Simulation summary

Compound & Space group & Case & Theory & Result \\
\hline
GaRbSbH & P3m1 & for T = 300 K & r2SCAN+rVV10 & median MFP of heat-carrying phonons 15 nm; median group speed of heat-conducting phonon modes 1.8 km/s; median τ of heat-carrying phonons 8.2 ps \\
Nb2VMo & P4/mmm & - & DFT-r2SCAN & elastic stiffness constant C$_{13}$ 147.8 GPa; elastic stiffness constant C$_{33}$ 303.7 GPa; elastic stiffness constant C$_{44}$ 10.07 GPa; isotropic Poisson ratio (VRH) 0.429; longitudinal acoustic velocity (polycrystalline average) 5.301 km/s; aggregate shear-wave velocity V$_{S}$ 1.872 km/s \\